Simulation summary

formula & symmetry & system & functional & a-axis lattice thermal conductivity of a single 100 nm grain [W m⁻¹ K⁻¹] & b-axis κ$_{ph}$ within one 100 nm crystallite [W m⁻¹ K⁻¹] & phonon thermal conductivity in the c direction inside one 100 nm grain [W m⁻¹ K⁻¹] \\
\hline
CrOF3 & P41 & at 300 K & r2SCAN+U & 1.3 & 1.3 & 1.4 \\